formula & space group & case & theory & result \\
\hline
Zn0.867Pd0.133S & #216 & random solid solution & r²SCAN & mean magnitude of m_s(Pd) inside atomic spheres 0.30 Bohr magnetons \\
Ti0.5Ta0.5Fe2 & #194 & random solid solution & r²SCAN & mean magnitude of m_s(Ti) inside atomic spheres 0.94 Bohr magnetons; mean magnitude of m_s(Ta) inside atomic spheres 0.40 Bohr magnetons; mean magnitude of m_s(Fe) inside atomic spheres 2.48 Bohr magnetons \\
Fe0.5Zr0.5Pt3 & Pm-3m & random alloy & r²SCAN & mean magnitude of m_s(Fe) inside atomic spheres 3.66 Bohr magnetons \\
Cd0.938Ti0.062S & #186 & random solid solution & r2SCAN+rVV10 & mean magnitude of m_s(Ti) inside atomic spheres 1.37 Bohr magnetons \\
Ir0.254Pd0.746 & #225 & random solid solution & r²SCAN & mean magnitude of m_s(Pd) inside atomic spheres 0.10 Bohr magnetons; mean magnitude of m_s(Ir) inside atomic spheres 0.21 Bohr magnetons \\
Co0.25Zn0.75Pt & #123 & random solid solution & r²SCAN & mean magnitude of m_s(Co) inside atomic spheres 2.20 Bohr magnetons; mean magnitude of m_s(Pt) inside atomic spheres 0.09 Bohr magnetons \\